Al₃CuNi₄ (Cmmm, No. 65) (spin-orbit: if heavy) was studied in linear response in r2SCAN, where its electron-phonon coupling constant equals 0.23.
CoTiP₂O₈ (P-1, No. 2) was studied in r2SCAN+U, where its elastic constant C44 equals 50.3 GPa, its elastic constant C55 equals 45.6 GPa, its elastic constant C66 equals 33.1 GPa, its elastic constant C14 equals 0.4 GPa, its elastic constant C15 equals 0.9 GPa and its elastic constant C16 equals 1.1 GPa.
K3Sb4O10(BO3) (P-1) was studied in r²SCAN, where its E_hull equals 0.0 meV per atom, its cohesive energy (E_coh) equals 4.51 eV per atom, its density equals 4.54 g cm⁻³ and its DFT+SOC formation energy equals -1.844 eV per atom.
Pd₆RhTa (I4/mmm, No. 139) was studied in r²SCAN, where its average atomic basin volume of tantalum from Bader analysis equals 12.3 Å^3, its average atomic basin volume of rhodium from Bader analysis equals 15.2 Å^3 and its average atomic basin volume of palladium from Bader analysis equals 15.3 Å^3.
La2ScSb3 (C2/m) was studied in r2SCAN+rVV10, where its DOS at the Fermi level (SOC included) equals 0.13 per eV per atom.
Within SevenNet-l3i5 (machine-learned potential), Sc2InAlN4 (Pm) (remark: without LO-TO splitting) is found to have a highest phonon wavenumber at q = 0 (without LO–TO splitting) of 643 1/cm.
Within r2SCAN+rVV10, C₁₈H₁₂N₂S₂ (C2, No. 5) is found to have an E_hull of 232 meV per atom, a cohesive energy (E_coh) of 5.30 eV per atom and a density of 1.46 g cm⁻³.
PtIr₂Mg₃Gd₂La (Amm2, No. 38) was studied in r²SCAN, where its number of electrons in occupied 5d states per La atom equals 2.5, its occupied La 5d band center relative to the Fermi level equals -2.56 eV, its number of electrons in occupied 4f states per La atom equals 0.2, its occupied La 4f band center relative to the Fermi level equals -1.91 eV, its number of electrons in occupied 5d states per Gd atom equals 2.3 and its occupied Gd 5d band center relative to the Fermi level equals -2.54 eV.
Within r²SCAN, Zr6RhSe2 (P-62m) is found to have an elastic constant C11 of 207 GPa, an elastic constant C12 of 86.2 GPa, an elastic constant C13 of 90.6 GPa, an elastic constant C33 of 203 GPa and an elastic constant C44 of 72.5 GPa.
Within r²SCAN, Zr2N2Se (P63/mmc) (at 12 GPa) is found to have a lowest ω_opt(Γ) (< 0 if imaginary) of 85.85 1/cm.
SnAlCuS₄ (I-4, No. 82) was studied in SevenNet-l3i5 (machine-learned potential), where its cell volume per atom equals 22.5 Å³ per atom.
CdBe₂Se₃ (Cc, No. 9) was studied in PBEsol0, where its calculated band gap equals 3.91 eV.
Cu₉SbAs₂S₁₂ (I-42m, No. 121) was studied in r²SCAN, where its nearest-neighbour As–S distance equals 2.27 angstrom, its nearest-neighbour Cu–S distance equals 2.27 angstrom and its nearest-neighbour Sb–S distance equals 2.42 angstrom.
Within r²SCAN, Sn₈PtLa₄ (Pmm2, No. 25) is found to have a cell volume per atom of 28.7 Å³ per atom.
Within r²SCAN, TaFeO₄ (Pmc2₁, No. 26) is found to have a shear modulus G of 67 GPa and a Young's modulus of 177 GPa.
K₂S₂O₆ (P321, No. 150) was studied in r²SCAN, where its number of electrons in occupied 3p states per K atom equals 6.0, its occupied K 3p band center relative to the valence band maximum equals -10.83 eV, its number of electrons in occupied 3p states per S atom equals 1.8, its occupied S 3p band center relative to the valence band maximum equals -6.25 eV, its number of electrons in occupied 2p states per O atom equals 4.9 and its occupied O 2p band center relative to the valence band maximum equals -2.66 eV.
Within r²SCAN, Al₅Ag (Pmmm, No. 47) is found to have an a of 2.834 angstrom, a cell parameter along the b axis of 4.029 angstrom, a unit cell dimension c of 8.522 angstrom, a density of 4.143 g cm⁻³ and an average nearest-neighbour interatomic distance of 2.805 angstrom.
Within r2SCAN+rVV10, C₁₁H₁₃NO₃ (P-1, No. 2) is found to have an electron effective mass m* of 3.50 mₑ.
Within r2SCAN+rVV10 with HSE06 band edges, the Pd(111)/ZnTiO₃(10-14) contact (remark: this method failed a lab check: a barrier's change between two metals on one substrate) is found to have a ΦBn of 1.84 eV and a ΦBp of 2.93 eV.
N-type conduction in InZn₂AsO₆ (C2/c, No. 15) was studied in r2SCAN+SOC, where its maximum PF/τ at room temperature equals 2.0 ×10¹⁰ W/(m K² s), its maximum PF/τ at 600 K equals 5.5 ×10¹⁰ W/(m K² s) and its maximum PF/τ at 900 K equals 9.9 ×10¹⁰ W/(m K² s).
Within r²SCAN, the (101) facet of Co₃Rb₂S₄ (Ibam, No. 72) (outermost layer S, subsurface S) is found to have a S surface-atom displacement along the outward normal, referenced to the slab center of 0.02 angstrom.
Within HSE, the (33-1) facet of CdMg₂O₃ (Cc, No. 9) (outermost layer O, subsurface Mg₂CdO, from the bulk band edges) is found to have an E_vac − E_CBM of 3.43 eV.
Within r²SCAN, SnCrCuSe₄ (Imma, No. 74) is found to have a magnetization M of 0.43 μB/atom.
The (110) facet of GaGd (Cmcm, No. 63) (outermost layer Gd, subsurface Ga) was studied in r²SCAN, where its local moment on the gadolinium atoms nearest the surface equals 7.30 Bohr magnetons.